Calculated properties

We ran RPA@r2SCAN on CuPt-ordered In$_{0.5}$Ga$_{0.5}$P in R3m, rhombohedral and found that its formation energy is -0.38 eV/atom.
When InGa4Sb5 in Imm2 is calculated with r²SCAN, the formation energy is -0.23 eV/atom.
When monoclinic gallium niobate in C2/m, monoclinic is calculated with r²SCAN, the formation energy is -2.57 eV/atom.
When TiPtSe3Te in P3m1 is calculated with r2SCAN+D3(BJ), the formation energy is -0.82 eV/atom.
We ran r2SCANh on monoclinic Cd1 Mg2 Se3 in Cc, monoclinic and found that its formation energy is -1.27 eV/atom.
When orthorhombic Cu10 Sc1 Y1 in Pmmm, orthorhombic is calculated with r²SCAN, the formation energy is -0.16 eV/atom.
We ran r²SCAN on FePd4Au5 in C2/m and found that its formation energy is -0.07 eV/atom.
When triclinic Hf2 N7 Sc6 in P-1, triclinic is calculated with r²SCAN, the formation energy is -2.03 eV/atom.
When rhombohedral Li1 O3 Ru1 in R3c, rhombohedral is calculated with r²SCAN (remark: doubtful: it includes the strain energy of another functional's geometry), the formation energy is -1.46 eV/atom.
When tetragonal Ba5 Ga1 Si2 in I4/mcm, tetragonal is calculated with r²SCAN, the formation energy is -0.42 eV/atom.
When trigonal ruthenium sesquisilicide in P-3m1, trigonal is calculated with PBEsol, the formation energy is -0.46 eV/atom.
When GaAl2B2As5 in R3m is calculated with PET-OMat-S (machine-learned potential), the formation energy is -0.07 eV/atom.